Simulation summary

Calculations on RbSmO₂(0001) covered by ilmenite-type CaSnO₃(011̄2) with r2SCAN+rVV10 yield a work of separation of 0.26 J/m², a shortest distance across of 3.13 Å and an interface dipole of 0.88 eV.